Calculated properties

WMo₂VTe₈ (Pmm2)
functional: r2SCAN+rVV10
electronic density of states near the Fermi level (within about 0.4 eV): 0.322 states/eV per atom
spin polarization near the Fermi level: -16.73 %
largest atomic spin magnetic moment: 1.238 μ_B

TaNb₂SiC₄ (P3m1), P3m1-type order, 20% pairs of dissimilar atoms
functional: PBEsol+DMFT
max. long-lived d moment (PM state): 0.102 μ_B
max. instantaneous d moment: 1.627 μ_B
quasiparticle mass renormalisation: 1.053

La₃Sn₂Ga (P3̄m1)
functional: HSE06
softest optical mode frequency at q = 0 (negative if unstable): 47.94 cm^-1

Zn₄Si₂O₇(OH)₂ (Cm)
functional: HSE06
theoretical bandgap: 5.13 eV

Pd₈AlTe₂ (C2/m)
functional: r2SCAN
average interband dielectric loss factor ε″ over the 800–2500 nm band: 38

Bi₂FePdO₆ (P2₁/c)
functional: HSE06
largest magnitude of the magnetisation integrated over one Fe-centred atomic sphere: 3.94 μ_B
largest magnitude of the magnetisation integrated over one Pd-centred atomic sphere: 0.55 μ_B

PtAgAu (C2/m)
functional: HSE06
theoretical bandgap: 0.00 eV

Y4PtAg3 (P4/mmm)
functional: r2SCAN
interband part of Im ε(ω) at a photon energy of 3 eV: 5.1
interband part of Im ε(ω) at a photon energy of 5 eV: 8.0

Co3Pt (Pm-3m)
functional: PBEsol
magnetic moment per atom: 1.40 Bohr magnetons per atom

Cu₃PO₄ (I4̄2m)
functional: r2SCAN+SOC
remark: The undoped crystal's own electrons and holes change the coefficient by 10 μV/K or more up to 10²¹ per cm³ at 300 K, up to 10²¹ at 600 K and up to 10²¹ at 900 K, and the second set's often at heavier doping and lower temperature too. Those values, of which some even have their sign reversed, hang on the overlap, and on giving electrons and holes the same relaxation time. r2SCAN can close a real gap. HSE06 gives these bands a gap of 1.26 eV
electrical conductivity per relaxation time σ/τ of the undoped material at 300 K: 14 ×10¹⁸ per Ω m s
electrical conductivity per relaxation time σ/τ of the undoped material at 600 K: 19 ×10¹⁸ per Ω m s
electrical conductivity per relaxation time σ/τ of the undoped material at 900 K: 25 ×10¹⁸ per Ω m s

MgAg₃ZnGa (P2₁/m)
functional: r2SCAN
mean Bader effective charge Q_B of Mg: 1.53 e
mean Bader effective charge Q_B of Ag: -0.54 e
mean Bader effective charge Q_B of Zn: 0.20 e
mean Bader effective charge Q_B of Ga: -0.11 e

AgInTeSe (Pna2₁)
functional: r2SCAN+rVV10
average volume per atom: 30.4 Å3/atom

BaAgAuGeSe₄ (C2)
functional: r2SCAN+rVV10 and r2SCAN
max. energy harvesting FoM: 1.1 GPa

SnSi₇C₈ (F4̄3m)
functional: GFN1-xTB (tight binding)
theoretical bandgap: 1.91 eV

rhombohedral AgBiSe2 (R-3m), holes
functional: r2SCAN+SOC
remark: The undoped crystal's own electrons and holes change the coefficient by 10 μV/K or more up to 10¹⁸ per cm³ at 300 K, up to 10¹⁹ at 600 K and up to 10²⁰ at 900 K, and the second set's often at heavier doping and lower temperature too. Those values hang on the gap, and on giving electrons and holes the same relaxation time. r2SCAN usually makes a gap too narrow. HSE06 gives these bands a gap of 0.38 eV
Seebeck coefficient (1e+18 cm⁻³ doping, 900 K): 123 μV K⁻¹
Seebeck coefficient (1e+19 cm⁻³ doping, 900 K): 160 μV K⁻¹
Seebeck coefficient (1e+20 cm⁻³ doping, 900 K): 284 μV K⁻¹
Seebeck coefficient (1e+21 cm⁻³ doping, 900 K): 149 μV K⁻¹

C₂₀H₂₀Cl₂MnN₄O₂ (P1̄)
functional: r2SCAN+rVV10
magnetic moment per atom: 0.00 Bohr magnetons per atom

Mo2N (Pmmn), (011) surface, ending in N (out of MoN) over Mo (out of MoN) and Mo
functional: r2SCAN
shift of the outer N atoms toward the vacuum, relative to the slab midplane: -0.24 Å

CuCdVO4 (Cmcm)
functional: r2SCAN+U+rVV10
magnetic moment per atom: 0.00 Bohr magnetons per atom

Cs₂ZnCl₃F₂ (Amm2)
functional: r2SCAN
remark: doubtful: the cell and its end members may not have kept one structure
mixing enthalpy with respect to P4/mmm Cs₂ZnF₅ and P4/mmm Cs₂ZnCl₅: -0.174 meV per atom

ScGa₇N₈ (Cm), N vacancy (V_N), Wyckoff position 2a (0.76, 0, 0.65)
functional: DD-RSH-CAM
remark: further charges may be stable
ZPL energy for electron capture by the +2 charge state: 2.68 eV
lattice reorganization energy λ (e⁻ capture, initial q = +2): 0.81 eV
average vibrational quantum for electron capture by a centre of charge +2: 43 meV
lower limit of the Huang-Rhys parameter for electron capture at q = +2: 18.8
classical energy barrier to non-radiative electron capture by the defect in charge state +2: 1.06 eV
photoluminescence peak energy for radiative recombination of a conduction-band electron with the defect in charge state +2: 1.86 eV

CuAl₂(P₂O₇)₂ (P2₁/c)
functional: r2SCAN
C44: 57.9 GPa
C55: 63.6 GPa
C66: 63.6 GPa
C15: -28.8 GPa
C25: -6.5 GPa
C35: -8.2 GPa

V₂Co₂GaSb (I4̄2d)
functional: r2SCAN
formation energy relative to the convex hull: 82 meV per atom
cohesive energy: 4.25 eV per atom
calculated density: 7.66 g/cm^3
formation energy E_f calculated with spin–orbit coupling (SOC): -0.221 eV per atom

YSc₂Rh₄Zn (R3̄m)
functional: r2SCAN
free-carrier plasma energy without interband screening: 4.46 eV
energy of the lowest plasmon mode: 11.84 eV
−ε′/ε″ (633 nm): 0.21
percentage of solar radiation absorbed by an opaque slab: 42 %
visible light transmission (VLT) through a 10 nm film: 36 %
hyperbolic window width: 0.00 eV

Ti₅FeZn₄ (P4/mmm)
functional: r2SCAN
Ti 3d partial density of states at the Fermi level per eV per Ti atom: 0.57
Fe 3d partial density of states at the Fermi level per eV per Fe atom: 0.33
Zn 3d partial density of states at the Fermi level per eV per Zn atom: 0.008

zinc-blende BeS (F-43m), at 4.5 GPa
functional: PBEsol
ε(0): 7.1

La3MnAlS7 (P63), (11-20) surface, ending in La over LaS2
functional: r2SCAN
surface energy averaged over both terminations: 0.77 J m-2
occupied surface-state energy referenced to the valence band top: 0.24 eV
mean surface stress (f_xx + f_yy)/2 (tension positive): 0.3 N/m

Ba₂ThAg₂Se₅ (C2/m), (100) surface plane, film 19.0 angstroms in thickness
functional: r2SCAN+D3(BJ)
γ_surf: 0.65 J m-2

NiTi2O5 (Cmcm)
functional: r2SCAN+U shifted to the HSE06 gap
refractive index n_a at 589 nm: 2.27
real part of the refractive index for E ∥ b at 589 nm: 2.39
refractive index along the c axis at 589 nm: 2.26

Ca₂NiSn₂ (C2/m)
functional: r2SCAN
Drude plasma frequency: 3.09 eV
r.m.s. Fermi speed: 4.34 ×10⁵ m/s
product of resistivity and mean free path: 24.6 ×10⁻¹⁶ Ω m²
minimum unscreened plasma frequency: 2.16 eV
ħω_p (max): 4.12 eV
product of resistivity and electron mean free path along the most favourable axis: 14.5 ×10⁻¹⁶ Ω m²

Ga4Sb3As (P-43m)
functional: r2SCAN+rVV10
single-axis rms displacement u_rms (Ga, 298 K): 0.103 Å
single-axis rms displacement u_rms (Sb, 298 K): 0.095 Å
single-axis rms displacement u_rms (As, 298 K): 0.093 Å

Ti3Co6Ni2Pt (C2/m)
functional: PBEsol+DMFT
max. long-lived d moment (PM state): 0.428 μ_B
max. instantaneous d moment: 1.611 μ_B
quasiparticle mass renormalisation: 1.718

Sc₅CuGa₄ (P4/mmm)
functional: r2SCAN
remark: metallic, and in good metals electrons carry most of the heat
K/μ: 2.17
speed of longitudinal sound waves: 5.20 km s⁻¹
v_t: 2.78 km s⁻¹
mean sound velocity v_m: 3.11 km s⁻¹
Debye temperature: 351 K
glass limit of κ_lat: 0.86 W/(m K)